Calculated properties

| Formula | Space group | System | experiment | Method | Remark | Result |
|---|---|---|---|---|---|---|
| ZrRh5P | P4/mmm | neutral Rh vacancy (12-fold site), 28-atom cell | - | SG4 | - | density of states within about 0.4 eV of the Fermi energy 0.810 states/eV per atom |
| Ag2SiO3 | P212121 | electrons | - | HSE06 with spin–orbit coupling | - | Seebeck coefficient at 900 K and a carrier concentration of 1e+18 cm⁻³ -544 μV/K; Seebeck coefficient at 900 K and a carrier concentration of 1e+19 cm⁻³ -347 μV/K; Seebeck coefficient at 900 K and a carrier concentration of 1e+20 cm⁻³ -164 μV/K |
| bilayer with BiTeI on top of MoS2 | - | - | - | HSE06 with r2SCAN's spin-orbit shift | - | computed band gap Eg of MoS2 2.07 eV |
| La3CBr5 | C2/c | - | - | r2SCAN+rVV10 shifted to the HSE06 gap | - | RI at 589 nm (47° from the c axis) 2.29; index of refraction along b at a wavelength of 589 nm 2.32; index of refraction at 589 nm along a principal axis tilted 30° from a 2.37 |
| K2Mg2Si2O7 | P-31m | - | - | LDA | doubtful: it includes the strain energy of another functional's geometry | ΔHf -3.02 eV/atom |
| ScWB3 (scandium tungsten boride) | Cmcm | (111) face | - | r²SCAN | - | WF 4.05 eV |
| RbGaS2 | C2/c | - | - | r2SCAN+rVV10 | - | centre of gravity of the occupied S 3p states with respect to the top of the valence band -1.60 eV |
| TiOBr | Pmmn | - | - | r2SCAN+U+rVV10 | - | magnetic moment per atom 0.00 μB/atom |
| orthorhombic perovskite potassium niobate | - | at 7.5 gigapascals | KNbO3 (Amm2) at ambient pressure: density 4.59 g/cm³ (298 K); KNbO3 (perovskite, Amm2): a = 4.007 Å (on the paper's own axes) | HSE06 | - | cell parameter a 3.920 angstrom; b-axis length 5.592 angstrom; lattice parameter c 5.605 angstrom; mass density 4.865 g/cm³; average nearest-neighbour interatomic distance 2.062 angstrom; d_min(Nb–first shell) 1.876 angstrom |
| BaMn2P2 (barium manganese phosphide) | I4/mmm | - | - | HSE06 | - | computed minimum direct band gap 1.22 eV |
| NdMg5Sb4 (neodymium magnesium antimonide) | P-3m1 | - | - | r²SCAN | - | r2SCAN plasma frequency 2.67 eV; 300 K resistivity of 8-nm-wide square nanowires calculated with the r²SCAN functional 63.7 μΩ·cm; phonon-limited resistivity at 77 K from the Ziman formula (r2SCAN) 12.13 μΩ·cm; Drude relaxation time at 300 K (r2SCAN) 11.8 fs; temperature coefficient of resistivity (TCR) due to electron-phonon scattering at 300 K, calculated with r2SCAN 0.346 % per K; ratio of the largest to the smallest principal resistivity calculated with r2SCAN 11.48 |
| h-boron nitride | - | conduction electrons | - | HSE06 with spin–orbit coupling | - | Seebeck coefficient at 900 K and a carrier concentration of 1e+18 cm⁻³ -628 μV/K; Seebeck coefficient at 900 K and a carrier concentration of 1e+19 cm⁻³ -430 μV/K; Seebeck coefficient at 900 K and a carrier concentration of 1e+20 cm⁻³ -240 μV/K; Seebeck coefficient at 900 K and a carrier concentration of 1e+21 cm⁻³ -97 μV/K |
| Zr3GaN (zirconium gallium nitride) | Cmcm | (130) face, top layer Ga, then Zr | - | r²SCAN | - | tensile surface stress τ averaged over in-plane directions 2.2 N/m |
| Ti0.85La0.1Zr0.05Ox glass | - | - | - | r2SCAN+rVV10 | a learned potential made the glass; this method failed its lab check; its conductivities tend to be low | Allen-Feldman thermal conductivity at 300 K 1.11 W/mK; thermal diffusivity coefficient at 300 K 0.425 mm²/s |
| Rb3La3US8 (rubidium lanthanum uranium sulfide) | R-3m | - | - | HSE06 | - | computed band gap 2.62 eV |
| R-niobium pentoxide | - | - | Nb2O5 (high-temperature form, P2/m): formation enthalpy -454 kcal/mol (298 K) | r2SCAN0 | - | ΔHf -2.92 eV/atom |
| C8H18N4O6 | P21/c | at 0.5 gigapascals | - | rVV10 | doubtful | mh* (harmonic average over directions) 7.322 mₑ |
| BaAgP (barium silver phosphide) | P63/mmc | - | - | r2SCAN+rVV10 | - | phosphorus electric field gradient (Vzz) -4.47 ×10²¹ V/m²; phosphorus electric field gradient (EFG) asymmetry parameter 0.00 |
| Sr2LuWO6 (strontium lutetium tungsten oxide) | C2/m | +4.5% shear deformation between [100] and [010] | - | r²SCAN | - | density of states within about 0.2 eV of the Fermi energy 0.357 states/eV per atom; E_strain 4.185 meV atom⁻¹; shear stress 2.418 GPa |
| Ba2Ta2O7 | C2/m | - | - | PBEsol | - | ΔHf -2.97 eV/atom |
| Rb2NbI5Cl | I4mm | - | - | r2SCAN+rVV10 | - | magnetic moment per atom 0.00 μB/atom |
| BaPr2Ti3O10 (barium praseodymium titanium oxide) | Cmcm | - | - | r²SCAN | - | minimum Ti–O interatomic distance 1.75 angstrom; minimum Pr–O interatomic distance 2.43 angstrom; minimum Ba–O interatomic distance 2.67 angstrom |
| DyZn3P3 (dysprosium zinc phosphide) | P63/mmc | - | - | r²SCAN | 4f levels left out | computed band gap 0.41 eV |
| Ba2ZnMoO6 | Fm-3m | - | - | r2SCAN shifted to the HSE06 gap | - | long-wavelength refractive index 2.25; optical permittivity ε_opt 5.05; index of refraction n for 589 nm light 2.34; constringence 17; absorption threshold for vertical transitions at α = 1 μm⁻¹ 3.87 eV; computed E_onset − Eg 0.24 eV |
| lithium potassium molybdate | Cc | - | - | r²SCAN | - | electron effective mass in a direction tilted 7 degrees from the c axis 6.0 mₑ; effective electron mass at 7° to the a* axis 15 mₑ; electron mass parallel to the b-axis 16 mₑ |
| CrBr2Cl | C2/m | - | - | r2SCAN with spin–orbit coupling | - | MAE density 0.071 MJ/m³; magnetic anisotropy energy (MAE) 0.045 meV per magnetic atom; spin-only saturation magnetization μ₀M_s 0.34 T |
| GaSI | Pca21 | - | - | r2SCAN+rVV10 | - | size of the S NMR quadrupolar coupling CQ 17.2 MHz; highest pure quadrupole resonance frequency of sulfur 8.64 MHz; iodine electric field gradient (Vzz) 71.6 ×10²¹ V/m²; iodine electric field gradient (EFG) asymmetry parameter 0.03; size of the I NMR quadrupolar coupling CQ 1191 MHz; highest pure quadrupole resonance frequency of iodine 357 MHz |
| Y2RhAgC (yttrium rhodium silver carbide) | P4/mmm | - | - | r²SCAN | - | CIELAB lightness L* 72; a* (CIELAB colour) 1; CIELAB yellow-blue coordinate b* -7; colour coordinate C* (CIELAB) 7 |
| Cu2CdIn2Se5 | P1 | neutral Cd-on-Cu antisite (site 1 of 2), 30-atom cell | - | r²SCAN | - | average outward displacement of the defect's nearest neighbors 0.206 angstrom; maximum change in position of a host atom 0.218 angstrom |
| kyanite (Al2SiO5) | P-1 | - | band gap 9.4 eV (kyanite, 300 K, normal-incidence specular reflectance) | evGW0@r2SCAN | - | computed minimum direct band gap 9.216 eV |
| ZnGaPS | R3m | conduction electrons | - | r2SCAN with spin–orbit coupling | - | (S²σ/τ)_max at T = 300 K 11 ×10¹⁰ W/(m K² s); (S²σ/τ)_max at T = 600 K 42 ×10¹⁰ W/(m K² s); (S²σ/τ)_max at T = 900 K 90 ×10¹⁰ W/(m K² s) |
| intermetallic Re2CoAl3 | P4/mmm | - | - | MACE-MPA-0 (machine-learned potential) | - | compression modulus 221 GPa |